Simulation summary

PET-OMAD-S+D3(BJ) (machine-learned potential) predicts that zinc-blende BeS (F-43m) has a unit cell volume of 110.2 Å³ and a number of atoms in the cell of 8.